DFT results

HoAuSn in F-43m was studied in r2SCAN with spin–orbit coupling (remark: The undoped crystal's own electrons and holes change the coefficient by 10 μV/K or more up to 10²⁰ per cm³ at 300 K, up to 10²⁰ at 600 K and up to 10²⁰ at 900 K, and the second set's often at heavier doping and lower temperature too. Those values, of which some even have their sign reversed, hang on the overlap, and on giving electrons and holes the same relaxation time. r2SCAN can close a real gap. In the DFT code and without spin-orbit coupling, HSE06 gives these bands a gap of 0.21 eV), where its undoped thermopower S at 300 K with relaxation time inversely proportional to the DOS equals 38 μV/K, its undoped thermopower S at 600 K with relaxation time inversely proportional to the DOS equals 28 μV/K and its undoped thermopower S at 900 K with relaxation time inversely proportional to the DOS equals 17 μV/K.

Within r2SCAN meta-GGA, orthorhombic Sc6RuIr5 in Cmmm is found to have a resistivity–mean free path product along the worst axis of 19.5 ×10⁻¹⁶ Ω m².

orthorhombic LiAgHgBr4 in Imma was studied in r2SCAN with spin–orbit coupling, where its SOC-induced valence-band spin splitting equals 0.00 meV, its spin-splitting coefficient α_VB equals 0.00 eV Å, its conduction-band spin splitting equals 0.00 meV and its spin-splitting parameter α of the conduction band equals 0.00 eV Å.

tetragonal V3Mn2 in P4/mmm was studied in r2SCAN meta-GGA, where its absorptive part ε_2 of the interband dielectric function averaged from 800 to 2500 nm equals 39.

orthorhombic Ta3Nb2W in Imma was studied in r2SCAN meta-GGA, where its resistivity–mean free path product along the worst axis equals 7.06 ×10⁻¹⁶ Ω m².

rhombohedral Ba3Ga2(HPO3)6 in R-3 was studied in r2SCAN meta-GGA, where its shortest H–P distance equals 1.40 Å, its shortest P–O distance equals 1.51 Å, its shortest Ga–O distance equals 1.93 Å and its shortest Ba–O distance equals 2.74 Å.

Within DFT (PBEsol), trigonal SnCd3STe3 in P3m1 (+1.6% biaxial strain in the (11-20) plane, other dimensions held) is found to have a strain energy of 3.511 meV atom⁻¹ and an avg. in-plane stress (+ = tension) of 1.198 GPa.

tetragonal Ru4InSn6 in I-42m was studied in r2SCAN meta-GGA, where its Ru 4d partial density of states at the Fermi level per eV per Ru atom equals 0.98, its In 5s partial density of states at the Fermi level per eV per In atom equals 0.054, its In 5p partial density of states at the Fermi level per eV per In atom equals 0.19, its Sn 5s partial density of states at the Fermi level per eV per Sn atom equals 0.045 and its Sn 5p partial density of states at the Fermi level per eV per Sn atom equals 0.24.

Within DD-PBE0, a neutral Br-site vacancy (site 2 of 2) in rhombohedral CsNaPb2Br6 in R3 (30-atom cell) is found to have a theoretical largest E_g near the Fermi energy of 1.912 eV, a theoretical HOMO-LUMO gap of 1.841 eV, a net spin magnetization integrated over the cell of 1 Bohr magnetons and a maximum local spin moment of 0.360 Bohr magnetons.

GeSe2 in R-3m was studied in DFT-LDA, where its density of electronic states g(E) within roughly 0.2 eV on either side of the Fermi level equals 0.563 states/eV per atom and its Fermi-surface average of v_F equals 4.220 10⁵ m/s.

Within r2SCAN+rVV10, tetragonal La4PSe3 in I4/mmm is found to have a real part of the dielectric function at 633 nm of 1.5 and an imaginary dielectric function ε_2(633 nm) of 1.7.

Within HSE06 hybrid DFT, rhombohedral Cs2CdU3S8 in R3m is found to have a theoretical band-gap energy of 2.2 eV.

tetragonal LiZrPd in P4/nmm was studied in r2SCAN meta-GGA, where its mean Li Bader volume equals 3.8 Å³, its mean Zr Bader volume equals 17.3 Å³ and its mean Pd Bader volume equals 31.0 Å³.

monoclinic AgScMoO5 in C2/m was studied in r2SCAN meta-GGA, where its net magnetic moment μ equals 0.0 μ_B/atom.

Within r2SCAN meta-GGA, Rb2CdCr2O8·2H2O in P-1 is found to have a volume of 14 Å3/atom.

Within r2SCAN meta-GGA, orthorhombic Sc3HfP4 in Cmmm is found to have an elastic tensor component C44 of 64.9 GPa, an elastic tensor component C55 of 110 GPa and an elastic tensor component C66 of 64.9 GPa.

Within BLYP, tetragonal Sc3Ni2Zn in P4/mmm (+2.4% biaxial strain in the (100) plane) is found to have a volume of 18 Å3/atom.

monoclinic K2Fe(CO3)2 in C2/m was studied in r2SCAN+U, where its main component V_zz of the EFG tensor at K equals 2.04 ×10²¹ V/m², its η of the EFG at K equals 0.03, its magnitude of C_Q(K) equals 2.97 MHz, its highest-frequency K NQR line equals 1.48 MHz, its main component V_zz of the EFG tensor at Fe equals -17.2 ×10²¹ V/m² and its η of the EFG at Fe equals 0.84.

Within r2SCANh, TiPoO4 in Pnc2 is found to have a theoretical band-gap energy of 3.9 eV.

hexagonal Rb6MgS4 in P6_3mc was studied in r2SCAN+rVV10, where its single-axis rms displacement u_rms (Rb, 0 K) equals 0.055 Å, its single-axis rms displacement u_rms (Mg, 0 K) equals 0.059 Å and its single-axis rms displacement u_rms (S, 0 K) equals 0.060 Å.

tetragonal Ta8W in I4/mmm was studied in PBEsol with spin–orbit coupling, where its electron–phonon coupling constant λ equals 0.72, its share of the total EPC constant due to the three lowest-frequency phonon branches equals 18 %, its superconducting T_c equals 4.1 K, its T_c (anisotropic) equals 4.2 K, its superconducting transition temperature from the McMillan formula equals 4.4 K and its Allen–Dynes T_c equals 4.5 K.

Within r2SCAN meta-GGA, monoclinic IrIn in C2/m is found to have an average Ir Bader charge of -0.80 e and an average In Bader charge of 0.80 e.

RhSn2 in Fm-3m was studied in WC, where its wavenumber of the lowest-lying optical phonon at the Brillouin zone centre (negative if imaginary) equals 141.6 1/cm.

Li4AlTcO6 in C2 was studied in r2SCAN meta-GGA, where its spin polarization of the current equals 100 %.

orthorhombic LiEuTiO4 in Pbcm was studied in r2SCAN meta-GGA, where its E_f equals -3.1 eV/atom.

hexagonal Zn4Al2O7 in P6_3/mmc was studied in r2SCAN meta-GGA, where its D_calc equals 5.13 g/cc, its energy relative to competing phases equals 106 meV atom⁻¹ and its cohesive energy equals 4.74 eV/atom.

orthorhombic Eu2BiS4 in Pnma was studied in r2SCAN meta-GGA (remark: metallic, and in good metals electrons carry most of the heat), where its Pugh's ductility index (B/G) equals 1.87, its longitudinal speed of sound equals 4.15 km/s, its transverse sound velocity equals 2.32 km/s, its average sound velocity equals 2.58 km/s, its characteristic Debye temperature Θ equals 265 K and its minimum lattice thermal conductivity κ_min equals 0.58 W/mK.

Within r2SCAN meta-GGA, monoclinic SrAg2SnF8 in P2/m (remark: without LO-TO splitting) is found to have an ω_max(Γ) of 550 1/cm.

trigonal TiMoNi2Zn2 in P-3m1 was studied in DFT (PBEsol), where its wavenumber of the lowest-lying optical phonon at the Brillouin zone centre (negative if imaginary) equals 97.42 1/cm, its e-ph resistivity at 300 K (I ∥ ab) equals 31.11 uOhm cm, its c-axis ρ_e-ph at 300 K equals 22.06 uOhm cm, its λ equals 0.260 and its mean free path of electrons at 300 K equals 6.549 nm.

double perovskite Ba2NiMoO6 in Fm-3m was studied in Boltzmann equation in r2SCAN+U, where its proportion of κ_lat due to intermode phonon tunnelling at 300 K (Boltzmann transport, r²SCAN+U) equals 5.00 % and its mean relative phonon linewidth at 300 K (BTE, r2SCAN+U) equals 1.50 %.

Within r2SCAN meta-GGA, HfFe2Al5 in I4/mmm is found to have an unscreened intraband plasma energy of 3.54 eV, a smallest principal Drude plasma energy ħω_p of 2.50 eV, a ħω of the lowest plasmon of 17.30 eV, an opaque-surface solar absorptance α_sol of 43 %, a luminous transmittance of a 10 nm thick film of 19 % and a width of the photon-energy range with hyperbolic dispersion of 0.00 eV.

hexagonal ordered Al0.75Ga0.25N in P6_3mc was studied in DFT (PBEsol), where its mean phonon thermal conductivity κ_ph at a temperature of 300 K equals 115.0 W/mK, its 300 K lattice thermal conductivity (LTC) transverse to the c axis equals 113.3 W/mK, its lattice contribution to the c-axis thermal conductivity at 300 K equals 118.2 W/mK and its isotopically pure lattice thermal conductivity κ_pure at 300 K, averaged over x, y and z equals 119.4 W/mK.